Formula; Space group; Method; Result
TmIrO4; P2_1/c; r2SCAN meta-GGA; "volume of the unit cell (Z = 4) 282.2 Å³; volume per atom 11.76 Å³"
SrFeSbO5; Pbam; r2SCAN+U; "unit cell volume 423.0 Å³; number of formula units Z 4; volume per atom 13.22 Å³"
YTaF8; P2_1; r2SCAN+rVV10; "cell volume 257.0 Å³; number of atoms in the cell 20"
TaFe2In; Fm-3m; r2SCAN meta-GGA; "unit-cell volume 224.2 Å³; number of formula units Z 4"
TaNbC2; R-3m; PET-MAD-S 1.6 (machine-learned potential); conventional cell volume (hexagonal axes, 12 atoms) 134.6 Å³
HfCrSi; Pnma; DFT (PBEsol); volume of the unit cell (12 atoms) 176.9 Å³
olivine-type Tm2ZnS4; -; LAK; "unit-cell volume 661.9 Å³; number of formula units Z 4"
TaVN2; P-6m2; SCAN; unit-cell volume (4 atoms) 38.64 Å³